Calculated properties

r2SCAN shifted to the HSE06 gap predicts that KGd(SO4)2 (space group P-1, no. 2) has a static index of refraction (electronic only) of 1.59, an optical dielectric constant of 2.54, a refractive index n (λ = 589 nm) of 1.60, a long-wavelength birefringence of 0.020, a double refraction for 589 nm light of 0.021 and a V-number of 97.
HSE gives the barium lead selenide BaPbSe3 (space group I4/mcm, no. 140) a density of states N(E) averaged over approximately EF ± 0.2 eV of 0.044 states/eV per atom.
r2SCAN+rVV10 gives the cesium cerium plutonium sulfide Cs3CePu2S6 (space group C2/m, no. 12) a ΔHf of -2.0 eV/atom.
r²SCAN predicts that the lanthanum palladium gallium phosphide La2Pd4GaP3 (space group P-4m2, no. 115) has an interband ε2 at 0.5 eV of 53, an interband ε2 at 0.75 eV of 33, an interband ε2 at 1 eV of 22, an interband ε2 at 1.25 eV of 15, an interband ε2 at 1.5 eV of 12 and an interband ε2 at 2 eV of 11.
r2SCAN+U gives FeSb2O6 (space group P42/mnm, no. 136) an electric field gradient Vzz at Fe of 17.7 ×10²¹ V/m², a Fe quadrupolar asymmetry parameter ηQ of 0.10, an electric field gradient Vzz at Sb of 3.18 ×10²¹ V/m², a Sb quadrupolar asymmetry parameter ηQ of 0.95, a Sb quadrupolar coupling magnitude of 41.7 MHz and a highest nuclear quadrupole resonance frequency of antimony of 11.1 MHz.
r²SCAN predicts that the (010) surface of P2Se2O9 (space group Cc) (ending in O (out of SeO2) over SeO (out of SeO2) and PO) has an E − E_VBM of occupied surface states of 0.22 eV, an offset of the empty surface band minimum below the bulk CBM of 0.42 eV and a mean in-plane tensile surface stress of 0.3 N/m.
r²SCAN gives the lanthanum iridium antimonide La4IrSb (space group P21/m, no. 11) a plasma frequency of 1.60 eV, an RMS Fermi velocity of 1.99 ×10⁵ m/s, a bulk resistivity × electron mean free path of 41.0 ×10⁻¹⁶ Ω m², a min. plasma freq. of 1.33 eV, a ħω_p (max) of 1.73 eV and a figure of merit ρλ along the optimal transport axis of 35.6 ×10⁻¹⁶ Ω m².
r²SCAN gives the rubidium technetium fluoride Rb2TcF6 (space group P-3m1, no. 164) a square root of the per-axis mean-square displacement (MSD) of Rb at 298 K of 0.134 angstrom, a square root of the per-axis mean-square displacement (MSD) of Tc at 298 K of 0.105 angstrom and a square root of the per-axis mean-square displacement (MSD) of F at 298 K of 0.146 angstrom.
r²SCAN gives MgSnP2O8 (space group C2/m) (+1% biaxial strain in the (010) plane) an atomic volume of 12 Å3/atom.
r²SCAN gives Ti4VIr5 intermetallic (space group Pmmm, no. 47) a partial DOS of Ti 3d states at EF per eV and Ti atom of 0.83, a partial DOS of V 3d states at EF per eV and V atom of 0.63 and a partial DOS of Ir 5d states at EF per eV and Ir atom of 0.22.
r2SCAN+rVV10 gives C21H36O8 (space group P1, no. 1) an electron effective mass m* of 9.50 mₑ.
r²SCAN predicts that the silver copper indium fluoride AgCuInF6 (space group C2/c, no. 15) has a shear elastic modulus of 13.6 GPa, a Young modulus of 37.1 GPa, a Poisson ratio of 0.36, a crystallographic density Dx of 5.03 g/cm³, a bulk modulus B of 36.1 GPa and an elastic anisotropy (universal index) of 1.4.